Computed values

AlPt15Mn4 (P4/mmm) by r2SCAN => plasma frequency 4.91 eV, rms Fermi velocity 4.29 ×10⁵ m/s, resistivity times mean free path 9.74 ×10⁻¹⁶ Ω m², lowest plasma frequency 4.58 eV, highest plasma frequency 5.07 eV, resistivity times mean free path along best axis 9.08 ×10⁻¹⁶ Ω m²
Al5Rh6Ni (Cmmm) by r2SCAN => plasma frequency 2.49 eV, rms Fermi velocity 3.74 ×10⁵ m/s, resistivity times mean free path 34.9 ×10⁻¹⁶ Ω m², lowest plasma frequency 1.80 eV, highest plasma frequency 3.38 eV, resistivity times mean free path along best axis 21.0 ×10⁻¹⁶ Ω m²
Sc3CuN (Imma) by r2SCAN => plasma frequency 2.47 eV, rms Fermi velocity 2.30 ×10⁵ m/s, resistivity times mean free path 21.4 ×10⁻¹⁶ Ω m², lowest plasma frequency 2.26 eV, highest plasma frequency 2.71 eV, resistivity times mean free path along best axis 15.5 ×10⁻¹⁶ Ω m²
Sr5Pd2Sn (I4/mcm) by r2SCAN => plasma frequency 1.96 eV, rms Fermi velocity 2.85 ×10⁵ m/s, resistivity times mean free path 39.2 ×10⁻¹⁶ Ω m², spin polarisation of current -13 %
Zr6MoPd (I4/mmm) by r2SCAN => plasma frequency 3.66 eV, rms Fermi velocity 2.96 ×10⁵ m/s, resistivity times mean free path 12.6 ×10⁻¹⁶ Ω m², lowest plasma frequency 2.93 eV, highest plasma frequency 3.97 eV, resistivity times mean free path along best axis 11.2 ×10⁻¹⁶ Ω m²
CaLaCuSi3 (Fmmm) by r2SCAN => plasma frequency 2.83 eV, rms Fermi velocity 3.84 ×10⁵ m/s, resistivity times mean free path 25.5 ×10⁻¹⁶ Ω m², lowest plasma frequency 2.13 eV, highest plasma frequency 3.57 eV, resistivity times mean free path along best axis 16.7 ×10⁻¹⁶ Ω m²
Ga3PtCa3 (C2/m) by r2SCAN => plasma frequency 3.28 eV, rms Fermi velocity 3.94 ×10⁵ m/s, resistivity times mean free path 19.7 ×10⁻¹⁶ Ω m², lowest plasma frequency 2.00 eV, highest plasma frequency 4.60 eV, resistivity times mean free path along best axis 10.8 ×10⁻¹⁶ Ω m²
Bi6AuPt (R-3) by r²SCAN+rVV10 => plasma frequency 4.92 eV, rms Fermi velocity 7.74 ×10⁵ m/s, resistivity times mean free path 16.8 ×10⁻¹⁶ Ω m², lowest plasma frequency 4.86 eV, highest plasma frequency 5.04 eV, resistivity times mean free path along best axis 16.1 ×10⁻¹⁶ Ω m²
ZnPdZr4 (P4/mmm) by r2SCAN => plasma frequency 3.61 eV, rms Fermi velocity 3.87 ×10⁵ m/s, resistivity times mean free path 15.5 ×10⁻¹⁶ Ω m², lowest plasma frequency 2.99 eV, highest plasma frequency 3.88 eV, resistivity times mean free path along best axis 13.6 ×10⁻¹⁶ Ω m²
MnW3B3 (Cmcm) by r2SCAN => plasma frequency 3.72 eV, rms Fermi velocity 3.58 ×10⁵ m/s, resistivity times mean free path 14.1 ×10⁻¹⁶ Ω m², lowest plasma frequency 3.63 eV, highest plasma frequency 3.84 eV, resistivity times mean free path along best axis 12.9 ×10⁻¹⁶ Ω m²
Au2CuZr (Pmmn) by r2SCAN => plasma frequency 4.61 eV, rms Fermi velocity 5.56 ×10⁵ m/s, resistivity times mean free path 13.6 ×10⁻¹⁶ Ω m², lowest plasma frequency 3.73 eV, highest plasma frequency 5.52 eV, resistivity times mean free path along best axis 9.56 ×10⁻¹⁶ Ω m²
ordered Hf0.625Zr0.375 (Pmm2) by r2SCAN => plasma frequency 3.82 eV, rms Fermi velocity 4.41 ×10⁵ m/s, resistivity times mean free path 15.5 ×10⁻¹⁶ Ω m², lowest plasma frequency 3.41 eV, highest plasma frequency 4.07 eV, resistivity times mean free path along best axis 12.7 ×10⁻¹⁶ Ω m²
Zn2Ni3Ge (Cmmm) by r2SCAN => plasma frequency 6.09 eV, rms Fermi velocity 5.91 ×10⁵ m/s, resistivity times mean free path 8.12 ×10⁻¹⁶ Ω m², lowest plasma frequency 5.89 eV, highest plasma frequency 6.40 eV, resistivity times mean free path along best axis 7.52 ×10⁻¹⁶ Ω m²
Ga8Pd3Y3 (Immm) by r2SCAN => plasma frequency 3.11 eV, rms Fermi velocity 4.17 ×10⁵ m/s, resistivity times mean free path 24.3 ×10⁻¹⁶ Ω m², lowest plasma frequency 2.77 eV, highest plasma frequency 3.44 eV, resistivity times mean free path along best axis 20.8 ×10⁻¹⁶ Ω m²
Al3PtTa2 (R-3m) by r2SCAN => plasma frequency 3.94 eV, rms Fermi velocity 4.84 ×10⁵ m/s, resistivity times mean free path 16.1 ×10⁻¹⁶ Ω m², lowest plasma frequency 3.79 eV, highest plasma frequency 4.22 eV, resistivity times mean free path along best axis 15.1 ×10⁻¹⁶ Ω m²
Sn2AlCaBa2 (Ibam) by r2SCAN => plasma frequency 1.92 eV, rms Fermi velocity 3.10 ×10⁵ m/s, resistivity times mean free path 46.0 ×10⁻¹⁶ Ω m², lowest plasma frequency 1.19 eV, highest plasma frequency 2.59 eV, resistivity times mean free path along best axis 30.0 ×10⁻¹⁶ Ω m²